First-principles data

DFT-r2SCAN predicts that Mg$_{2}$InAlF$_{8}$ (space group C2/m) has a field gradient Vzz (Mg) of -1.33 ×10²¹ V/m², a field gradient's asymmetry (Mg) of 0.15, a quadrupole coupling size (Mg) of 6.38 MHz, a highest NQR line (Mg) of 1.91 MHz, a field gradient Vzz (In) of -5.28 ×10²¹ V/m² and a field gradient's asymmetry (In) of 0.07.
DFT-r2SCAN predicts that NiPt (space group Cmcm) has a field gradient Vzz (Ni) of -1.22 ×10²¹ V/m², a quadrupole coupling size (Ni) of 4.77 MHz and a highest NQR line (Ni) of 2.50 MHz.
DFT-r2SCAN gives ScAu4In (space group Cmmm) a field gradient Vzz (Sc) of -2.19 ×10²¹ V/m², a field gradient's asymmetry (Sc) of 0.00, a quadrupole coupling size (Sc) of 11.6 MHz, a highest NQR line (Sc) of 2.49 MHz, a field gradient Vzz (In) of 3.44 ×10²¹ V/m² and a field gradient's asymmetry (In) of 0.61.
r2SCAN+rVV10 predicts that Ac$_{2}$C$_{2}$I (space group C2/c) has a field gradient Vzz (Ac) of -11.1 ×10²¹ V/m², a field gradient's asymmetry (Ac) of 0.26, a field gradient Vzz (C) of -3.72 ×10²¹ V/m², a field gradient's asymmetry (C) of 0.57, a field gradient Vzz (I) of 9.02 ×10²¹ V/m² and a field gradient's asymmetry (I) of 0.86.
DFT-r2SCAN predicts that Pd$_{7}$SnSb$_{2}$As$_{2}$ (space group I4/mmm) has a field gradient Vzz (As) of -10.0 ×10²¹ V/m², a field gradient's asymmetry (As) of 0.00, a quadrupole coupling size (As) of 75.5 MHz and a highest NQR line (As) of 37.7 MHz.
r2SCAN+rVV10 gives C$_{12}$H$_{32}$S$_{2}$Si$_{4}$ (space group P$\bar{1}$) a field gradient Vzz (S) of -27.2 ×10²¹ V/m², a field gradient's asymmetry (S) of 0.67, a quadrupole coupling size (S) of 45.7 MHz and a highest NQR line (S) of 24.5 MHz.
r2SCAN+rVV10 gives CaYInBr6 (space group P-31c) a field gradient Vzz (In) of 0.23 ×10²¹ V/m², a field gradient's asymmetry (In) of 0.00, a quadrupole coupling size (In) of 4.22 MHz, a highest NQR line (In) of 0.704 MHz, a field gradient Vzz (Br) of -8.88 ×10²¹ V/m² and a field gradient's asymmetry (Br) of 0.70.
r2SCAN+rVV10 gives C$_{10}$H$_{18}$MnN$_{2}$O$_{8}$ (space group P2$_{1}$/c) a field gradient Vzz (N) of -7.16 ×10²¹ V/m², a field gradient's asymmetry (N) of 0.10, a quadrupole coupling size (N) of 3.54 MHz, a highest NQR line (N) of 2.74 MHz, a field gradient Vzz (Mn) of -2.25 ×10²¹ V/m² and a field gradient's asymmetry (Mn) of 0.43.
DFT-r2SCAN predicts that YNi$_{2}$Zn$_{9}$ (space group I4$_{1}$/amd) has a field gradient Vzz (Y) of -0.75 ×10²¹ V/m², a field gradient's asymmetry (Y) of 0.00, a field gradient Vzz (Ni) of 1.95 ×10²¹ V/m², a field gradient's asymmetry (Ni) of 0.22, a quadrupole coupling size (Ni) of 7.63 MHz and a highest NQR line (Ni) of 3.84 MHz.
DFT-r2SCAN predicts that ZrCuZnSn (space group Pmmm) has a field gradient Vzz (Zr) of -3.49 ×10²¹ V/m², a field gradient's asymmetry (Zr) of 0.44, a quadrupole coupling size (Zr) of 14.9 MHz, a highest NQR line (Zr) of 4.31 MHz, a field gradient Vzz (Cu) of 2.69 ×10²¹ V/m² and a field gradient's asymmetry (Cu) of 0.32.
r2SCAN+rVV10 gives Tl$_{2}$ZnBr$_{3}$Cl (space group P2$_{1}$/m) a field gradient Vzz (Zn) of 0.92 ×10²¹ V/m², a field gradient's asymmetry (Zn) of 0.90, a quadrupole coupling size (Zn) of 2.72 MHz, a highest NQR line (Zn) of 0.731 MHz, a field gradient Vzz (Cl) of 10.2 ×10²¹ V/m² and a field gradient's asymmetry (Cl) of 0.21.
DFT-r2SCAN gives Ti$_{3}$PtGa$_{2}$ (space group P4/mmm) a field gradient Vzz (Ga) of -8.91 ×10²¹ V/m², a field gradient's asymmetry (Ga) of 0.00, a quadrupole coupling size (Ga) of 36.9 MHz and a highest NQR line (Ga) of 18.4 MHz.